Simulation summary

Within DFT (r2SCAN), La2IrAuZn4 (Amm2) is found to have a reflectance at a wavelength of 450 nm of 53 %, a reflectance at a wavelength of 550 nm of 54 %, a reflectance at a wavelength of 633 nm of 57 % and a reflectance at a wavelength of 650 nm of 57 %.

Within hybrid DFT (HSE06), Tl2BeIn4F8 (P-4n2) is found to have a calculated band-gap energy of 2.26 eV.